{"formula": "CoTe", "sg": "P6_3/mmc", "xc": "r2SCAN+rVV10, from the Fermi surface", "mean plasma frequency [eV]": 2.09}
{"formula": "B27 TiSi", "xc": "r2SCAN, from the Fermi surface", "mean plasma frequency [eV]": 2.47}
{"formula": "Ca3Cu4Sn4", "sg": "Immm", "xc": "r2SCAN, from the Fermi surface", "mean plasma frequency [eV]": 3.80}
{"formula": "Sc3S4", "sg": "I4/mmm", "xc": "r2SCAN, from the Fermi surface", "mean plasma frequency [eV]": 3.62}
{"formula": "ScPo", "sg": "P6_3/mmc", "xc": "r2SCAN, from the Fermi surface", "mean plasma frequency [eV]": 2.40}
{"formula": "LaPrAl", "sg": "P6_3/mmc", "xc": "r2SCAN, from the Fermi surface", "mean plasma frequency [eV]": 3.32}
{"formula": "Ac2BiTe", "sg": "Pmmn", "xc": "r2SCAN, from the Fermi surface", "mean plasma frequency [eV]": 3.62}
{"formula": "MoRu5Al7", "sg": "P4/nmm", "xc": "r2SCAN, from the Fermi surface", "mean plasma frequency [eV]": 3.90}
{"formula": "Y3As2Se", "sg": "Immm", "xc": "r2SCAN, from the Fermi surface", "mean plasma frequency [eV]": 4.14}
{"formula": "ScNb3C4", "sg": "Cmmm", "xc": "r2SCAN, from the Fermi surface", "mean plasma frequency [eV]": 5.13}
{"formula": "Cu5Zn3Al3", "sg": "P3m1", "xc": "r2SCAN, from the Fermi surface", "mean plasma frequency [eV]": 6.89}
{"formula": "MgRh2", "sg": "Pnma", "xc": "r2SCAN+rVV10, from the Fermi surface", "mean plasma frequency [eV]": 3.27}